Within rev-vdW-DF2, Zr2TiS3Se3 [#146] (uniaxial strain ε = -1% along [11-20]) is found to have an energy relative to the unstrained cell of 0.842 meV/atom and a uniaxial stress, positive in tension of -1.148 GPa.